crystal; space group; system; method; sub-direct-gap refractive index n(589 nm); birefringence Δn at 589 nm for a photon energy below the direct gap
NbZrAcO6; P-31c, no. 163; gap: HSE06, wavelength: 589, thickness: 500; r²SCAN with independent particles and HSE06's gap, at 589 nm; 2.05; 0.079
Mg3Hg2Be5F20; I41/a; gap: HSE06, wavelength: 589, thickness: 500; r²SCAN with independent particles and HSE06's gap, at 589 nm; 1.51; 0.005